Calculated properties

SrZnV2O7 (space group P21/c) / r2SCAN meta-GGA / cell volume 589.2 Å³ / number of atoms in the cell 44
PtTi$_{2}$S$_{3}$Se$_{3}$ (space group P3m1, #156) / rVV10 / cell volume 190.8 Å³ / number of atoms in the cell 9
Ag$_{2}$Zn$_{3}$ (space group C2/m, #12) / r2SCAN meta-GGA / cell volume 152.2 Å³ / number of formula units Z 2
SrAg4CTe (space group R3m) / PET-MAD-S 1.6 (machine-learned potential) / cell volume (hexagonal axes, 21 atoms) 439.2 Å³
Ti (space group Fm-3m) / DFT (PBE) / cell volume 69.22 Å³ / number of atoms in the cell 4
ScHfN$_{2}$ (space group P4/mmm, #123) / r2SCAN meta-GGA / cell volume (Z = 1) 45.68 Å³ / volume per atom 11.42 Å³
cubic tetranickel nitride / LAK / cell volume (Z = 1) 53.63 Å³ / volume per atom 10.73 Å³
Mg14Pt16Tl3 (space group P4/mmm) / r2SCAN meta-GGA / cell volume 556.1 Å³ / number of formula units Z 1 / volume per atom 16.85 Å³
Cu$_{3}$AuAl$_{2}$ (space group I4$_{1}$/amd, #141) / r2SCAN meta-GGA / cell volume (24 atoms) 321.8 Å³
AlBNSb (space group R3m, #160) / r2SCAN meta-GGA / cell volume (hexagonal axes, 24 atoms) 358.6 Å³
Ta$_{3}$MoO$_{8}$ (space group I4/mmm, #139) / r2SCAN meta-GGA / cell volume (Z = 2) 245.1 Å³
Mg$_{2}$Sc$_{2}$Ni (space group Fmmm, #69) / BLYP (remark: doubtful: the k-mesh, or the interpolation on it, may be too coarse) / cell volume 419.3 Å³ / number of atoms in the cell 20
monoclinic BaBiO3 (space group C2/m) / MACE-MPA-0 (machine-learned potential) / cell volume (Z = 4) 343.8 Å³ / volume per atom 17.19 Å³
Ti$_{4}$GaSiN$_{2}$ (space group P$\bar{6}$m2, #187) / r2SCAN meta-GGA / cell volume 100.6 Å³ / number of atoms in the cell 8
DyRhGe (space group Pnma, #62) / r2SCAN meta-GGA / cell volume (Z = 4) 223.0 Å³
LiBSe$_{2}$ (space group I$\bar{4}$2d, #122) / DFT-LDA / cell volume (16 atoms) 270.1 Å³
Co$_{3}$NiGe$_{8}$ (space group C2, #5) / PET-OMat-S (machine-learned potential) / cell volume (Z = 2) 354.3 Å³ / volume per atom 14.76 Å³
TaW$_{3}$S$_{7}$Se (space group P3m1, #156) / GFN1-xTB (tight binding) / cell volume (Z = 1) 206.3 Å³
C$_{8}$H$_{9}$NO$_{2}$ (space group P2$_{1}$/c, #14) / r2SCAN+rVV10 / cell volume 685.6 Å³ / number of atoms in the cell 80
LaInOSe$_{2}$ (space group Aem2, #39) / HSE06 hybrid DFT / cell volume (Z = 4) 462.5 Å³
B2 RuGa (space group Pm$\bar{3}$m, #221) / HSE06 hybrid DFT / cell volume 26.82 Å³ / number of formula units Z 1
gallium(III) arsenide (space group P4$_{2}$/mnm, #136) / DFT-LDA / cell volume (8 atoms) 187.7 Å³ / volume per atom 23.46 Å³
LaY2LuO6 (space group P3m1) / DFT (PBE) / cell volume (10 atoms) 141.9 Å³ / volume per atom 14.19 Å³
WCo2Pt (space group P4/mmm) / DFT (PBEsol) / cell volume (4 atoms) 50.05 Å³